Fe1 In1 La3 S7 (P6$_{3}$) | r²SCAN | per-axis rms displacement of La atoms from equilibrium at 0 K 0.039 Å | per-axis rms displacement of Fe atoms from equilibrium at 0 K 0.053 Å | per-axis rms displacement of In atoms from equilibrium at 0 K 0.041 Å | per-axis rms displacement of S atoms from equilibrium at 0 K 0.054 Å